Simulation summary

Compound; Space group; Functional; Polycrystalline longitudinal sound velocity [km/s]; Polycrystalline transverse sound velocity [km/s]; Elastic Debye temperature [K]
NaBiTe2; R-3m; r2SCAN, from the elastic constants; 2.97; 1.72; 174